DFT results

Calculations on RuNiCl<sub>6</sub> in R-3, rhombohedral (u: 6.5, double counting: following, kelvin: 600) with PBEsol+DMFT at 600 K with U = 6.5 eV, paramagnetic yield a paramagnet's largest lasting local moment along one axis by DMFT of 1.80 μB and a largest instantaneous local moment along one axis by DMFT of 2.11 μB.